Crystal, Symmetry, Method, Result
AuCd-type MoPt, -, PBE, unit cell volume (4 atoms) 61.95 Å³; volume per atom 15.49 Å³
tetragonal cesium potassium calcium antimonide CsKCa2Sb2, P4mm, PBEsol, unit cell volume 239.7 Å³; number of formula units Z 1
IrCuAl2, Cmme, BEEF-vdW, unit cell volume (16 atoms) 219.4 Å³
tetragonal indium aluminum antimonide In2AlSb3, I-4m2, r2SCAN+rVV10, unit cell volume 392.3 Å³; number of formula units Z 2
hexagonal lanthanum plutonium bromide La3PuBr12, P-6, PBEsol, unit cell volume 475.7 Å³; number of formula units Z 1; volume per atom 29.73 Å³
hexagonal intermetallic LiMgSn, P-6m2, PBE, unit cell volume 70.29 Å³; number of atoms in the cell 3
MnNiCl2Br2, C2/m, rVV10, unit cell volume 283.8 Å³; number of atoms in the cell 12
cubic intermetallic Ir7In, Fm-3m, LDA, unit cell volume 460.4 Å³; number of atoms in the cell 32